Calculations on Liᵢ in tetragonal GeO₂ (optimal growth conditions for forming the defect) with r2SCAN with HSE06 band edges yield a defect formation energy E^f for a mid-gap Fermi level of 0.58 eV.
Calculations on Li_Sr in Sr₃CaO₄ in Cmmm, orthorhombic (2a position (0, 0, 0), optimal growth conditions for forming this defect) with r2SCAN with HSE06 band edges (remark: further charges may be stable) yield a defect formation energy E^f for a mid-gap Fermi level of 0.12 eV.
With r2SCAN+rVV10 with HSE06 band edges, we obtain for interstitial H in RbGe3As3 in Pnma (in the growth that favours it most) (remark: further charges may be stable) a defect formation energy E^f for a mid-gap Fermi level of 1.14 eV.
With r2SCAN+rVV10 with HSE06 band edges, we obtain for a substitutional vanadium impurity at the Ni site in CdI2-type NiO₂ (in equilibrium with the host's decomposition products) (remark: further charges may be stable) a defect formation energy E^f for a mid-gap Fermi level of 1.46 eV.
With r2SCAN with HSE06 band edges, we obtain for Hᵢ in Ca₂Zr₃O₈ in C2/m, monoclinic (optimal growth conditions for forming the defect) a defect formation energy E^f for a mid-gap Fermi level of 0.09 eV.
With r2SCAN with HSE06 band edges, we obtain for In on Ga's site in ZnInGaO4 in R3m (in the growth that favours it most) a defect formation energy E^f for a mid-gap Fermi level of 0.41 eV.
Calculations on Cl_O in xenotime TbPO₄ (optimal growth conditions for forming the defect) with r2SCAN with HSE06 band edges yield a defect formation energy E^f for a mid-gap Fermi level of 2.97 eV.
With r2SCAN with HSE06 band edges, we obtain for N_O in Ga₂GeO₅ in Cmcm, orthorhombic (growth environment most conducive to this defect, lattice site 4c (0, 0.26, 0.25)) (remark: further charges may be stable) a defect formation energy E^f for a mid-gap Fermi level of 2.50 eV.
With r2SCAN with HSE06 band edges, we obtain for Si vacancy in orthorhombic BeSiN2 in Pna21 (in the growth that favours it most) a defect formation energy E^f for a mid-gap Fermi level of 7.47 eV.
Calculations on V_O in alpha-SrSiO₃ in C2/c, monoclinic (8f site at (0.22, 0.41, 0.38), most favorable growth conditions for the defect) with r2SCAN with HSE06 band edges (remark: further charges may be stable) yield a defect formation energy E^f for a mid-gap Fermi level of 1.02 eV.
Calculations on S vacancy in CuBSeS in Cc (in the growth that favours it most) with r2SCAN with HSE06 band edges yield a defect formation energy E^f for a mid-gap Fermi level of 2.41 eV.
With r2SCAN with HSE06 band edges, we obtain for V_Ti in orthorhombic perovskite CaTiO₃ (optimal growth conditions for forming the defect) (remark: By its imaginary polar vibration the perfect crystal would distort at 0 K, and these numbers are for the undistorted form) a defect formation energy E^f for a mid-gap Fermi level of 3.60 eV.
With r2SCAN+rVV10 with HSE06 band edges, we obtain for Te_Cd in Cd₄Te₃S in Pmn2₁, orthorhombic (2a position (0, 0.83, 0.46), optimal growth conditions for forming this defect) a defect formation energy E^f for a mid-gap Fermi level of 1.45 eV.
Calculations on Si on As's site in AgMgAsO4 in I-4 (in equilibrium with the phases into which the crystal would decompose) with r2SCAN with HSE06 band edges (remark: further charges may be stable) yield a defect formation energy E^f for a mid-gap Fermi level of 1.19 eV.
With r2SCAN+rVV10 with HSE06 band edges, we obtain for Hᵢ in perovskite BaZrS₃ (optimal growth conditions for forming the defect) a defect formation energy E^f for a mid-gap Fermi level of 0.64 eV.
With r2SCAN+rVV10 with HSE06 band edges, we obtain for Mg on In's site in CuAu-I ordered InGaAs2 in P-4m2 (in the growth that favours it most) a defect formation energy E^f for a mid-gap Fermi level of 0.44 eV.
Calculations on interstitial O in IrV3O9 in C2/c (in the growth that favours it most) with r2SCAN with HSE06 band edges (remark: further charges may be stable) yield a defect formation energy E^f for a mid-gap Fermi level of 1.09 eV.
With r2SCAN with HSE06 band edges, we obtain for Mg_Na in Na₂HfSi₂O₇ in P1̄, triclinic (2i site, fractional coordinates 0.26, 0.15, 0.51, growth regime where this defect forms most readily) (remark: further charges may be stable) a defect formation energy E^f for a mid-gap Fermi level of 0.24 eV.
Calculations on O vacancy in Cd2OSe in I-42d (in the growth that favours it most) with r2SCAN with HSE06 band edges (remark: further charges may be stable) yield a defect formation energy E^f for a mid-gap Fermi level of -0.25 eV.
With r2SCAN with HSE06 band edges, we obtain for Dy_Mg in corundum-type Mg₄Nb₂O₉ (Wyckoff 4d, x = 1/3, y = 2/3, z = 0.31, chemical potentials most favourable to this defect) (remark: further charges may be stable) a defect formation energy E^f for a mid-gap Fermi level of 0.06 eV.
Calculations on Mg on Cd's site in MgCdTe2 in P-4m2 (in the growth that favours it most) with r2SCAN+rVV10 with HSE06 band edges yield a defect formation energy E^f for a mid-gap Fermi level of -0.01 eV.
With r2SCAN with HSE06 band edges, we obtain for V_Ge in LaGeBO₅ stillwellite in P3₁, trigonal (optimal growth conditions for forming the defect) a defect formation energy E^f for a mid-gap Fermi level of 2.77 eV.
Calculations on Eu_Zn in Zn₂SiO₄ phase III (optimal growth conditions for forming the defect) with r2SCAN with HSE06 band edges yield a defect formation energy E^f for a mid-gap Fermi level of 0.71 eV.
With r2SCAN with HSE06 band edges, we obtain for Liᵢ in A-type Dy₂O₃ (optimal growth conditions for forming the defect) (remark: further charges may be stable) a defect formation energy E^f for a mid-gap Fermi level of 0.22 eV.
With r2SCAN+rVV10 with HSE06 band edges, we obtain for Liᵢ in HfS₂ in R3̄m, rhombohedral (optimal growth conditions for forming the defect) a defect formation energy E^f for a mid-gap Fermi level of -0.88 eV.
With r2SCAN+rVV10 with HSE06 band edges, we obtain for N_Te in ZnAlSbTe in R3m, rhombohedral (optimal growth conditions for forming the defect) a defect formation energy E^f for a mid-gap Fermi level of 2.86 eV.
Calculations on Cu on Sc's site in Cu2ScGaO4 in P-3m1 (in the growth that favours it most) with r2SCAN with HSE06 band edges yield a defect formation energy E^f for a mid-gap Fermi level of 0.23 eV.
Calculations on S_N in P₂N₆H₁₀S in P2₁/c, monoclinic (4e (0.17, 0.62, 0.68), μi from equilibrium with the host's decomposition phases) with r2SCAN+rVV10 with HSE06 band edges yield a defect formation energy E^f for a mid-gap Fermi level of 2.16 eV.
Calculations on Sn_Bi in Ba₂Bi₂O₇ in Imma, orthorhombic (Wyckoff position 4d (0.25, 0.25, 0.75), chemical potentials set by the host's decomposition products) with r2SCAN with HSE06 band edges yield a defect formation energy E^f for a mid-gap Fermi level of 1.59 eV.
Calculations on Li vacancy in LiMg4Os2H13 in P63/mmc (in equilibrium with the phases into which the crystal would decompose) with r2SCAN with HSE06 band edges (remark: further charges may be stable) yield a defect formation energy E^f for a mid-gap Fermi level of 1.56 eV.
Calculations on Cl on O's site in MgSe2O5 in Pbcn (site 4c at 0 0.43 0.25, in the growth that favours it most) with r2SCAN with HSE06 band edges (remark: further charges may be stable) yield a defect formation energy E^f for a mid-gap Fermi level of 2.47 eV.
Calculations on F_O in bixbyite In₂O₃ in Ia3̄, cubic (optimal growth conditions for forming the defect) with r2SCAN with HSE06 band edges (remark: further charges may be stable; Its formation energy is below zero at every Fermi level, so either the crystal takes up this defect in bulk, or a competing phase that would limit it isn't listed) yield a defect formation energy E^f for a mid-gap Fermi level of -1.54 eV.